Crystal  Space group  Case  Method  Remark  Result
Br1 O1 Yb1  P4/nmm  at a temperature of 600 K  r2SCAN+rVV10  -  median group velocity of heat-carrying phonons along the direction of highest thermal conductivity 1.9 km/s; median relaxation time τ of the heat carriers in the direction of maximum thermal conductivity 2.2 ps
Cu1 Pb1 Tm1  P63mc  valence-band holes  HSE06  -  peak thermoelectric power factor per relaxation time at 900 K 0.013 ×10¹⁰ W/(m K² s)
Si2CN4 (100) [Aea2]/SrMg2Bi2 (0001) [P-3m1] stack  -  -  r2SCAN+rVV10 with HSE06 band edges  -  valence band offset ΔEv (positive if lower in SrMg2Bi2) -2.91 eV; conduction band offset ΔEc (positive if lower in SrMg2Bi2) 2.30 eV
Ni5 Sn4 Sr2  C2/m  -  r2SCAN  -  D(EF) with spin-orbit interaction 0.47 per eV per atom
ordered CdSe0.5Te0.5  P3m1  -  r2SCAN  -  computed minimum direct energy gap 0.665 eV
ordered MgAsS2Br0.5Cl0.5  Cm  -  vdW-DF3-opt1  -  E_form -1.03 eV atom⁻¹
In3 La1 Sr2  Cmmm  -  r2SCAN  -  EFG tensor eigenvalue Vzz for La -1.47 ×10²¹ V/m²; EFG asymmetry parameter η at the La site 0.05; La quadrupolar coupling magnitude 7.34 MHz; maximum lanthanum nuclear quadrupole resonance (NQR) frequency 1.57 MHz
F5 Mn6 O7  Cm  -  r2SCAN+U  -  b-axis electron effective mass 5.2 m₀; me* at 17° from [101] 6.7 m₀; me* at 8° from [10−1] 17 m₀
Bi2 Sb3 Sr8  Cmmm  -  r2SCAN+rVV10  -  average Bader charge of Sr 1.34 e; average Bader charge of Bi -2.24 e; average Bader charge of Sb -2.07 e
Bi1 Hf1 Pt2 Sc1 Sn1  P-4m2  gap: HSE06, wavelength: 365, period: 100, width: 30, height: 150  an index that was given by hand  with an index that was given by hand  wire-grid polarizer transmittance at 365 nm 58 %; index of refraction of the film at 365 nm 4.02; 365 nm k value of the film 2.49
As1 Fe1 Nb1  F-43m  -  r2SCAN  -  distance to the convex hull 79 meV/atom; cohesive energy 5.10 eV atom⁻¹; theoretical density 8.18 g/cc
YNi2 (100) [Fd-3m]/HfO2 (001) [P42/nmc] stack  -  -  r2SCAN+rVV10  this method failed a lab check: work of separation  ideal work of separation (W_sep) 2.26 J m⁻²